DFT results

## Ga2FeF9 (P-3c1, no. 165)
r2SCAN+rVV10 results
unit cell volume (24 atoms): 274.1 Å³
volume per atom: 11.42 Å³

## Ga4In2PSb4As (Pm, no. 6)
SevenNet-l3i5 (machine-learned potential) results
unit-cell volume (Z = 1): 348.6 Å³
volume per atom: 29.05 Å³

## Co2BeSi (Fm-3m)
r²SCAN results
unit cell volume: 150.2 Å³
number of atoms in the cell: 16
volume per atom: 9.390 Å³

## ordered InBr0.8Cl0.2 (R-3m, no. 166)
r2SCAN+rVV10 results
cell volume (hexagonal axes): 1030 Å³
number of atoms in the cell: 30